Simulation summary

Sc2CuGeO5 [P3m1] / DFT-HSE06 / calculated band-gap energy 0.0 eV
cesium lead cadmium telluride (Cs₂PbCd₂Te₄) [#12] / DFT-HSE06 / calculated band-gap energy 1.9 eV
C₁₇H₁₇ClN₂O₃ [#2] / r²SCAN+rVV10 / calculated band-gap energy 2.6 eV
intermetallic LaIn₂Bi₃ [#65] / DFT-HSE06 / calculated band-gap energy 0.0 eV
barium lanthanum ruthenium oxide (Ba₂LaRuO₆) [#2] / B3PW91 (remark: not the ground state) / calculated band-gap energy 2.4 eV
intermetallic YNi₄Cd [#216] / DFT-PBEsol / calculated band-gap energy 0.0 eV
cesium potassium aluminum fluoride (CsK₂Al₃F₁₂) [#166] / DFT-r2SCAN / calculated band-gap energy 7.2 eV
BaSn₂GeBr₈ [#10] / DFT-HSE06 / calculated band-gap energy 2.4 eV
YCr0.25P0.75O4 [I41/amd], random alloy / DFT-HSE06 / calculated band-gap energy 2.4 eV
Bi12GeO20 [I23] / DFT-HSE06 / calculated band-gap energy 3.7 eV; vs experiment: optical gap = 3.0 eV (approximate absorption edge)
Cu2HgTiTe4 [I-42m] / DFT-HSE06 / calculated band-gap energy 0.7 eV
yttrium manganese oxide (Y₃MnO₇) [#20] / DFT-HSE06 / calculated band-gap energy 1.6 eV
BaCu2Se3 [P21/m] / DFT-r2SCAN / calculated band-gap energy 0.0 eV
Rh2MoO6 [P42/mnm], (001) surface, 13.5 Å film / PBEsol+DMFT / calculated band-gap energy 0.5 eV
cesium europium bromide (Cs₄EuBr₆) [#167] / DFT-HSE06 / calculated band-gap energy 3.2 eV
intermetallic Zr₂MoPd [#123] / HISS / calculated band-gap energy 0.0 eV
YPtSn4 [Cmcm] / DFT-r2SCAN / calculated band-gap energy 0.0 eV
MgZn2Te3 [Cmc21] / r²SCANh / calculated band-gap energy 2.9 eV
zirconium ruthenium nitride (Zr₂RuN₃) [#164], lattice parameters set to Zr₂NbN₃ values / DFT-PBEsol / calculated band-gap energy 0.0 eV
zinc gallium vanadium oxide (ZnGaVO₄) [#12] / DFT-HSE06 / calculated band-gap energy 2.8 eV
CsTlCrGeBr₆ [#216] / r²SCAN+rVV10 / calculated band-gap energy 0.0 eV
PdTe₂Se [#2] / DFT-HSE06 / calculated band-gap energy 0.0 eV
CrSb(SeO3)4 [P21/c] / DFT-HSE06 / calculated band-gap energy 4.0 eV
ScInO3 [R-3] / DFT-HSE06 / calculated band-gap energy 4.5 eV
C₉H₁₂N₆OS [#2] / r²SCAN+rVV10 / calculated band-gap energy 3.5 eV
olivine-type Cd2GeO4 [Pnma], on the r2SCAN structure / DFT-HSE06 / calculated band-gap energy 2.8 eV; vs experiment: band gap = 3.15 eV (indirect)
GaAl4As2P3 [I-4m2] / PBE0 / calculated band-gap energy 2.8 eV
LiVPO₅ [#12] / DFT (LDA) (remark: doubtful: the gap is so narrow that the bands may be crossed or inverted) / calculated band-gap energy 0.1 eV
GeS [#166] / DFT-HSE06 / calculated band-gap energy 0.5 eV; vs experiment: GeS (orthorhombic distorted rocksalt, Pnma): band gap = 1.7 eV
RbGeClF2 [P21/m] / DFT-HSE06 / calculated band-gap energy 4.5 eV
cesium rubidium magnesium selenide (CsRbMgSe₂) [#119] / r²SCAN+rVV10 / calculated band-gap energy 1.6 eV
Ce3CI5 [P-1] / DFT-HSE06 / calculated band-gap energy 0.7 eV